| crystal | symmetry | method | bulk modulus [GPa] |
|---|---|---|---|
| trigonal InAuPdSb | P3m1 | PBEsol | 108 |